* AlSb (Pa-3, no. 205): PBEsol lattice parameter a 7.517 Å, calculated density 4.651 g/cm3, average nearest-neighbor distance 2.652 Å, smallest separation between any aluminum atom and another atom 2.652 Å [experiment: AlSb (cubic, F-43m): density = 4.26 g/cm³ (298 K)]
* Tb3SbO7 (Cmcm, no. 63): r2SCAN root-mean-square displacement of Tb along one axis at 298 K 0.076 Å, root-mean-square displacement of Sb along one axis at 298 K 0.050 Å, root-mean-square displacement of O along one axis at 298 K 0.083 Å
* InZnBa2 (Fm-3m, no. 225): PBEsol calculated band gap E_g 0.00 eV
* Ca5SrS6 (C2/m, no. 12): r2SCAN Frohlich coupling strength for holes 2.04, binding energy of the hole polaron 87 meV, hole-polaron mass m_pol 1.3 m_0, ⟨ħω_LO⟩ 42 meV
* Al5P3Se3 (Pmm2), at 600 K: r2SCAN a-axis lattice thermal conductivity of a single 100 nm grain 7.9 W/mK, lattice thermal conductivity along the b axis within a single 100 nm grain 2.7 W/mK, lattice thermal conductivity along the c axis within a single 100 nm grain 3.5 W/mK
* SrCaNiF6 (P-31c): r2SCAN+U and HSE06 high-frequency relative permittivity 2.06, lattice contribution to the permittivity ε_latt 5.89, n 1.43, n_max − n_min 0.025, reflectivity below the band gap 0.032, clamped-ion polarisability 8.56 Å³ per formula unit
* ZrHfN2 (P63/mmc, no. 194): r2SCAN average vibrational frequency of the hafnium atoms 149 cm-1, average vibrational frequency of the zirconium atoms 227 cm-1, average vibrational frequency of the nitrogen atoms 518 cm-1
* W4VTa3 (P4/mmm, no. 123): r2SCAN electronic density of states N(E_F) with SO coupling 0.80 per eV per atom, E_coh (SOC) 7.26 eV/atom
* NbW3S8 (Pmm2): r2SCAN+rVV10 (remark: metallic, and in good metals electrons carry most of the heat) bulk-to-shear modulus ratio 1.54, longitudinal sound velocity v_L 4.08 km s⁻¹, transverse wave speed c_T 2.41 km s⁻¹, average elastic wave velocity v_m 2.67 km s⁻¹, Θ_D 301 K, amorphous limit of the lattice thermal conductivity 0.71 W/mK
* Bi4AuRh (C2/c, no. 15): r2SCAN+rVV10 mean Bader atomic volume of rhodium 18.4 Å3, mean Bader atomic volume of gold 26.4 Å3, mean Bader atomic volume of bismuth 28.2 Å3
* NbO2F (Cc, no. 9): r2SCAN (remark: signs depend on the cell's orientation) r11^ion -58.2 pm/V, r33^ion -30.7 pm/V, r51^ion -24.7 pm/V, r21^ion -21.8 pm/V, r23^ion -15.5 pm/V, r53^ion -14.2 pm/V
* C14H16CoO9 (P-1, no. 2): r2SCAN+rVV10 shifted to the HSE06 gap index of refraction at 50° to the a-axis for a wavelength of 589 nm 1.51, refractive index at 589 nm in a direction 43° from the b axis 1.80, n(589 nm) at 32° from c 1.92